Calculated properties

Cs1 Gd1 Hg1 Se3 (Cmcm) | PBE+D3 (remark: in its own antiferromagnetic order) | net magnetic moment: 0.00 μB/atom
Bi1 Co1 Zr2 (P21/m) | DFT (r2SCAN) | net magnetic moment: 0.00 μB/atom
CuPt-ordered GaAlAs2 | hybrid DFT (HSE06) | net magnetic moment: 0.00 μB/atom
Ga2 Mn3 Zn1 (P4/mmm) | DFT (r2SCAN) | net magnetic moment: 0.58 μB/atom
Al7 Pd2 Th3 (R-3m) | DFT (r2SCAN) | net magnetic moment: 0.00 μB/atom
Al1 Cr1 N4 Zn3 (P3m1) | DFT (r2SCAN) (remark: the magnetic order is undecided) | net magnetic moment: 0.33 μB/atom
TaNbIr8 (Amm2) | DFT (r2SCAN) | net magnetic moment: 0.00 μB/atom
F7 Fe1 Ge1 (P2/m) | r²SCAN+U+rVV10 | net magnetic moment: 0.00 μB/atom
Hf2MoSnTe6S2 (P2/m) | hybrid DFT (HSE06) | net magnetic moment: 0.22 μB/atom
Mn1 Sc2 Si1 (Amm2) | DFT (r2SCAN) | net magnetic moment: 0.67 μB/atom
Fe4 Ni1 Rh3 (I4/mmm) | DFT (r2SCAN) | net magnetic moment: 2.09 μB/atom
Al2 Mn1 (C2/c) | DFT (r2SCAN) | net magnetic moment: 0.00 μB/atom
B2 Co5 Cr1 Sc2 (P4/mbm) | DFT (r2SCAN) | net magnetic moment: 0.06 μB/atom
Co1 Sb1 Ta5 V1 (Pmm2) | PBEsol+SOC | net magnetic moment: 0.20 μB/atom
Gd1 Li1 Ni1 Sn1 (F-43m) | DFT (r2SCAN) | net magnetic moment: 0.00 μB/atom
Fe5 Zr1 (F-43m) | DFT (r2SCAN) | net magnetic moment: 1.96 μB/atom